formula; symmetry; method; remark; result
CoRuGeSi; Pmn2₁; r2SCAN+rVV10; another spin order may be lower; magnetic moment per formula unit 0.77 μB
RhFeLa₂O₆; R3̄; SOGGA; other calculations of this phase find no net moment; net magnetic moment 5.0 μB/formula unit
B20 RhSi; P213; DFT (r2SCAN); -; total spin moment 0.00 μB/formula unit
triiron aluminide (Fe₃Al); Fm3̄m; TM; -; magnetic moment per formula unit 6.02 μB
cobalt(II) iodide (CoI₂); C2/m; DFT (r2SCAN); -; total spin moment 0.00 μB/formula unit
Rh3Ni2Pt2; Cmcm; DFT (r2SCAN); another spin order may be lower; total magnetic moment 4.60 μB per formula unit
H₃O₄As; P2₁; DFT (r2SCAN); -; total spin moment 0.00 μB/formula unit
NaAs₃O₄Cl₂; P1; r2SCANh; -; magnetic moment per formula unit 0.00 μB
titanite-type CaSi₂O₅; C2/c; DFT (r2SCAN); -; net moment 0.00 μB/formula unit
CoMoNbTi; F4̄3m; DFT (LDA); -; magnetic moment per formula unit 0.00 μB
Ga₃SiTe₂; R3m; r2SCAN+D4; -; magnetic moment 0.00 μB per formula unit
Eu₂BaSiO₅; I4/mcm; PBE+U; -; total spin moment per formula unit 14.00 μB
CeRu4P12; Im-3; AM05; -; total magnetic moment 0.00 μB/formula unit
CuHgUI6; C2; r2SCAN+rVV10; -; net magnetic moment 0.00 μB per formula unit
Ni₃Fe₂Mn; P4/mmm; DFT (PBEsol); another spin order may be lower; total spin moment 10.92 μB per formula unit
La2NiGe2; C2/m; DFT (r2SCAN); -; total magnetic moment per formula unit 0.4 μB